We ran DFT (r2SCAN) on orthorhombic MnFeZn2 (space group Cmmm) and found that its magnetic moment per formula unit is 5.82 μB.